Compound  Symmetry  Functional  Result
B2 AlCo  -  r2SCAN meta-GGA  volume of the conventional unit cell 22.50 Å³; number of atoms in the cell 2
La₄As₃  I4̄3d, No. 220  r2SCAN+rVV10  conventional cell volume (28 atoms) 773.6 Å³
Ni₂PdCo₃  P4/mmm, No. 123  PET-OMat-S (machine-learned potential)  volume of the conventional unit cell (6 atoms) 70.13 Å³
rock-salt PbSe  Fm-3m  r2SCAN meta-GGA  cell volume 234.0 Å³; number of atoms in the cell 8
MgSb₂  I4₁22, No. 98  GGA-PBEsol  unit cell volume (Z = 4) 360.9 Å³; volume per atom 30.07 Å³
InFeLa₃  P4mm, No. 99  HSE06 hybrid DFT  conventional cell volume 147.2 Å³; number of atoms in the cell 5; volume per atom 29.43 Å³
AuCl  P63/mmc  GGA-PBE  unit cell volume 123.1 Å³; number of formula units Z 2
alpha-MgSO₄  -  r2SCAN meta-GGA  cell volume V 264.7 Å³; number of atoms in the cell 24